{"compound": "In₂ZrF₆", "space_group": "P3̄m1", "system": "ε_biax = -3.6% in the (0001) plane, all other strains zero", "method": "r²SCAN+rVV10", "average nearest-neighbor distance [angstrom]": 2.125, "smallest first-neighbour distance of indium [angstrom]": 2.515, "maximum first-shell bond length around indium [angstrom]": 2.515}
{"compound": "Cu₂GeSe₂Te(0 1 0) slab", "space_group": "Imm2", "system": "11.9 Å thick film", "method": "r2SCAN", "average nearest-neighbor distance [angstrom]": 2.386, "extent of the slab's atomic coordinates along the surface normal [angstrom]": 10.17, "smallest interatomic separation [angstrom]": 2.334}